Simulation summary

r2SCAN meta-GGA predicts that YScGaN3 in No. 44 has a longest Ga–X distance (X = first-shell neighbor) of 2.348 angstrom.
r2SCAN meta-GGA predicts that ordered In0.5Ga0.5P0.25Sb0.75 in No. 8 (P = 1.5 GPa) has a longest Ga–X distance (X = first-shell neighbor) of 2.662 angstrom and a relative volume variation of -2.598 %.